First-principles data

Compound  Space group  System  Method  Remark  Result
KSi2P3  C2/c  B on Si's site  r2SCAN, against HSE06's band edges  -  donor CTL below the CB minimum 1.10 eV; deepest defect transition level, from the nearer of the VBM and CBM 0.58 eV; dopant acceptor ionization energy EA − EV 0.58 eV
FrAm(SeO₄)₂  P-1  -  r²SCAN  -  spontaneous magnetization 0.29 T
Pm(SO₄)F  Pnma  -  HSE  4f levels left out  calculated min. direct gap 7.88 eV
Pd2As2O7  C2/c  -  r2SCAN shifted to the HSE06 gap  -  threshold energy for direct absorption of 1 per micrometer 2.91 eV; calculated absorption edge offset above Eg 0.14 eV; threshold energy for direct absorption of 10 per micrometer 3.04 eV; α_dir(589 nm) 0.00 per μm; theoretical maximum power conversion efficiency of a 0.5 μm thick solar cell from direct absorption 5.5 %
HgBeTe₂ (101)  I-42d  top layer a half layer of Hg, then Te, from the bulk band edges  HSE  -  surface ionization potential 5.5 eV
SrCa₃Ni  Pmn2₁  -  r2SCAN+rVV10  -  ε′(633 nm) -9.4; imaginary part of the dielectric function at 633 nm 8.0
Mg₃RhAu₂In₃  P-62m  -  PBEsol + spin-orbit coupling  -  ħω_ph at 50% of cumulative ρ(77 K) 6.3 meV
Mn₂AlO₄  Pnma  -  r2SCAN+U shifted to the HSE06 gap  -  long-wavelength index of refraction 2.14; high-frequency dielectric constant ε∞ 4.59; index of refraction n for 589 nm light 2.44; birefringence Δn at long wavelengths 0.250; birefringence at a wavelength of 589 nm 0.340; threshold energy for direct absorption of 1 per micrometer 1.87 eV
ZnCd₃In₂P₂N₈  P1  -  HISS  -  calculated Eg 2.5 eV
PdPt₂B  Pnma  -  r²SCAN  -  ε′(633 nm) -5.5; imaginary part of the dielectric function at 633 nm 20
PtInGa₃  P2₁/m  -  r²SCAN  -  reflectance at 450 nm 71 %; reflectance at 550 nm 70 %; reflectance at 633 nm 69 %; reflectance at 650 nm 70 %
Ag₄Au₂In₃  P-1  -  r²SCAN  -  occupation n_5p per In atom 2.4; barycentre of the filled part of the In 5p band referenced to the Fermi energy -3.74 eV